At the r2SCAN meta-GGA level, ScZr₂P (scandium zirconium phosphide) (Cmcm) shows a ΔEf of -0.9 eV atom⁻¹.
According to r2SCAN+rVV10, Th3As4 (I-43d) (at 300 K) has a phonon frequency at 50% of cumulative κ_lat (grain size 100 nm) of 60 cm-1 and a phonon frequency at 90% of cumulative κ_lat (grain size 100 nm) of 111 cm-1.
According to r2SCAN+rVV10, Ba₂TiSe₄ (barium titanium selenide) (P2₁/m) has a stiffness matrix element C11 of 47.9 GPa, a stiffness matrix element C12 of 15.2 GPa, a stiffness matrix element C13 of 30.1 GPa, a stiffness matrix element C22 of 53.9 GPa, a stiffness matrix element C23 of 19.6 GPa and a stiffness matrix element C33 of 67.3 GPa.
At the PET-OMat-S (machine-learned potential) level, MgGeN₂ (R3m) shows a volume per atom of 12 Å3/atom.